DFT results

Pd6AuPt (P4/mmm)
functional: r2SCAN
density: 14.03 g/cm³
mean distance to the nearest neighbour: 2.766 Å
lattice constant a: 3.947 Å
lattice constant c: 7.832 Å
mean distance from the Pt site to its 12 nearest neighbours: 2.769 Å

WAu8 (I4/mmm)
functional: r2SCAN
density of states within about 0.2 eV of the Fermi level: 0.504 states/eV per atom